{"compound": "C6H8As2", "space_group": "P2_1/c, No. 14", "system": "at 4 GPa", "method": "r2SCAN+D3(BJ)", "calculated Eg [eV]": 1.01}
{"compound": "MnGeOSe", "space_group": "P2_1/c, No. 14", "method": "DFT-HSE06", "calculated Eg [eV]": 2.02}
{"compound": "NdFeO3", "space_group": "Pnma", "system": "on the r2SCAN+U structure", "method": "r2SCAN0", "remark": "4f levels left out", "calculated Eg [eV]": 5.10, "observed": "optical gap 2.06 eV (orthorhombic)"}
{"compound": "Cu2ZnSiS2Se2", "space_group": "Fmm2, No. 42", "method": "rev-vdW-DF2", "calculated Eg [eV]": 0.79}
{"compound": "MgZnCd5O7", "space_group": "Cm", "method": "r2SCAN+D4", "calculated Eg [eV]": 0.45}
{"compound": "ScGaSb2Te6", "space_group": "R3m, No. 160", "method": "DFT-HSE06", "calculated Eg [eV]": 0.00}
{"compound": "KSbSe2", "space_group": "P-1, No. 2", "system": "on the r2SCAN+rVV10 structure", "method": "QSGW", "calculated Eg [eV]": 2.88}
{"compound": "KNbBr6", "space_group": "C2/c, No. 15", "method": "DFT-HSE06", "calculated Eg [eV]": 2.32}
{"compound": "GeMoO2", "space_group": "P2/c, No. 13", "method": "r2SCAN+U", "calculated Eg [eV]": 0.00}
{"compound": "Tl2PuI2Br4", "space_group": "Immm, No. 71", "method": "DFT-HSE06", "calculated Eg [eV]": 1.55}
{"compound": "K2Cd2Si2O7", "space_group": "C222_1, No. 20", "method": "PBE0", "calculated Eg [eV]": 5.04}
{"compound": "Cs3Ca2Br4Cl3", "space_group": "Immm, No. 71", "method": "r2SCAN+rVV10", "calculated Eg [eV]": 5.34}
{"compound": "C22H32CuF2N4O6", "space_group": "P-1", "method": "DFT-HSE06", "calculated Eg [eV]": 3.94}
{"compound": "LiNb3Cl8", "space_group": "Cmce, No. 64", "method": "DFT-HSE06", "calculated Eg [eV]": 1.36}
{"compound": "halite (common salt)", "method": "r2SCANh", "calculated Eg [eV]": 6.68, "observed": "band gap 8.97 eV"}
{"compound": "ordered CuCNTe0.25Se0.25S0.5", "space_group": "Cm, No. 8", "method": "evGW0@r2SCAN", "calculated Eg [eV]": 3.05}